Simulation summary

compound	symmetry	system	method	remark	result	measured
MgCdZn2Te4	I-42m	N_Te defect, in the growth that favours it most	r2SCAN+rVV10 with HSE06 band edges	-	ΔH_f (E_F = E_VBM + E_g/2) 1.88 eV	-
La2Ir4AuAs3	P-4m2	-	r2SCAN	-	D(E_F) with spin-orbit interaction 0.34 per eV per atom	-
C9H12BIO5	P-1	-	r2SCAN+rVV10	-	44 component of the elastic stiffness tensor in Voigt notation 8.3 GPa; 55 component of the elastic stiffness tensor in Voigt notation 8.7 GPa; 66 component of the elastic stiffness tensor in Voigt notation 8.8 GPa; 14 component of the elastic stiffness tensor in Voigt notation 0.7 GPa; 15 component of the elastic stiffness tensor in Voigt notation 0.7 GPa; 16 component of the elastic stiffness tensor in Voigt notation -3.5 GPa	-
BeSnAsP	Cc	Ge on As's site	r2SCAN, against HSE06's band edges	-	acceptor energy level E_A measured from the top of the valence band 0.30 eV; depth of the defect's deepest level from the nearer band edge 0.30 eV	-
AsP3	Cm	-	r2SCAN+rVV10	-	electric field gradient V_zz at As -11.7 ×10²¹ V/m²; arsenic electric field gradient (EFG) asymmetry parameter 0.17; absolute value of eQV_zz/h at the arsenic nucleus 87.8 MHz; max. NQR freq. (As) 44.1 MHz	-
Ba2Ho(BO3)2Cl	P2_1/m	-	r2SCAN	-	Raman shift Δν̃ of the most intense peak 336 1/cm; isotropic average of the electronic dielectric tensor 3.12	-
Mn2ZnC	R-3m	-	PBEsol	-	magnetic moment 0.93 μB per atom	-
orthorhombic Ca3AsN	-	-	r2SCAN	-	per-axis rms displacement of Ca atoms from equilibrium at 298 K 0.108 Å; per-axis rms displacement of As atoms from equilibrium at 298 K 0.102 Å; per-axis rms displacement of N atoms from equilibrium at 298 K 0.079 Å	-
Hg3ZnS4	-	(010) film, about 8 Å thick (on the ordered crystal's own axes), with Se for the outermost S	HSE06	-	calculated minimum direct band gap 1.805 eV	-
NaTlIn2ICl3	Pm	-	PET-OMat-S (machine-learned potential)	-	formation energy per atom -1.13 eV per atom	-
AgVO3	P21/m	-	r2SCAN	-	E_hull 58 meV per atom; E_coh 5.01 eV per atom; density ρ 4.34 g/cm3	AgVO3 (orthorhombic): density 5200 kg/m³
YMg2Au4In	R-3m	-	r2SCAN	-	N(E_F) 0.35 per eV per atom	-
Y3CrPt12	P4/mmm	-	r2SCAN	-	relative change in magnetic moment per unit volumetric strain, (dM/M)/(dV/V) 0.62; bulk modulus of elasticity 194 GPa	-
hexagonal GaS	-	-	HSE06+D3	-	formation energy per atom -0.77 eV per atom	formation enthalpy -209.2 kJ/mol (298.15 K)
KCaAsCl6	P312	-	r2SCAN+rVV10	-	electric field gradient V_zz at Cl 12.8 ×10²¹ V/m²; chlorine electric field gradient (EFG) asymmetry parameter 0.32; absolute value of eQV_zz/h at the chlorine nucleus 25.2 MHz; max. NQR freq. (Cl) 12.8 MHz	-
RhAsS	P2_13	-	r2SCAN shifted to the HSE06 gap	-	α_dir(589 nm) 0.00 per μm; photovoltaic efficiency limit of a 0.5 μm film from direct optical transitions 14.3 %	-
Bi2Ge3Se6	R3m	(0001) face	r2SCAN+D4	-	surface energy σ 0.14 J/m2	-
K2GdF6	P-62m	-	HSE06	-	calculated energy band gap 0.61 eV	-
LaScxPd1−xO3 (x = 0.75)	Pnma	randomly substituted solid solution	r2SCAN	-	⟨d_NN(Sc–O)⟩ 2.10 Å; ⟨d_NN(Pd–O)⟩ 2.10 Å	-
antiperovskite Ba3SnO	Pm-3m	-	r2SCAN	-	magnetic moment 0.00 μB per atom	-
Mg2Hg2Se3Te	R3m	-	r2SCAN	-	direction-averaged hole mass m_h (harmonic mean) 0.174 m_e	-
FrLi3Cl4	Cmcm	-	r2SCAN with spin–orbit coupling	-	magnitude of the valence-band spin splitting 0.00 meV; valence-band spin-splitting constant 0.00 eV Å; conduction band spin-splitting energy 0.00 meV; coefficient α of the linear-in-k spin splitting in the conduction band 0.00 eV Å	-
Sc3ZnGa2	P-3m1	-	r2SCAN	-	ρλ along the worst axis 22.2 ×10⁻¹⁶ Ω m²	-
YMn8Fe4	Cm	(20-1) surface, ending in YFe2 over 2 Mn, Mn and Mn	r2SCAN	-	workfunction 3.47 eV	-
Zn5Al4	I4/mmm	-	r2SCAN	-	unscreened Drude plasma energy 11.24 eV; minimum unscreened plasma energy over polarizations 11.12 eV; lowest volume plasmon energy E_p 14.26 eV; localized surface plasmon resonance quality factor −ε_1/ε_2 at 633 nm 0.77; solar-weighted absorptance of an optically thick sample 12 %; daylight transmittance of a 10 nm film 10 %	-
Tb6Ni6As17	I-43m	-	PBE	-	formation energy per atom -0.62 eV per atom	-
Mg2CdSeS2	Cmc2_1	Tl_Cd defect	r2SCAN+rVV10, against HSE06's band edges	-	E_C − E_D 1.42 eV; acceptor energy level E_A measured from the top of the valence band 2.34 eV; depth of the defect's deepest level from the nearer band edge 1.42 eV	-
LaSc5Ru6	Immm	-	r2SCAN	-	5d-projected local density of states at the Fermi level per eV per lanthanum atom 0.33; 4f-projected local density of states at the Fermi level per eV per lanthanum atom 0.043; 3d-projected local density of states at the Fermi level per eV per scandium atom 0.29; 4d-projected local density of states at the Fermi level per eV per ruthenium atom 0.46	-
Ag5Au6Zn	C2/m	-	r2SCAN	-	N(E_F) 0.29 per eV per atom	-
Dy4N2Te3	P2_1/c	-	r2SCAN+rVV10 shifted to the HSE06 gap	4f levels left out	calculated E_onset − E_g 0.36 eV; optical absorption edge at 10 μm⁻¹ (direct transitions only) 2.96 eV; α_dir(589 nm) 0.00 per μm; photovoltaic efficiency limit of a 0.5 μm film from direct optical transitions 10.5 %	-
Sr3In2Ge4	C2/m	-	r2SCAN	-	ratio of absorption cross-section to particle volume for a small sphere suspended in water at wavelengths of 400 to 700 nm 9.8 μm²/μm³; ratio of absorption cross-section to particle volume for a small sphere suspended in water at wavelengths of 700 to 1350 nm 2.8 μm²/μm³	-
ZrRhPdAl	I-4m2	-	r2SCAN+SOC	-	formation energy per atom -0.90 eV per atom	-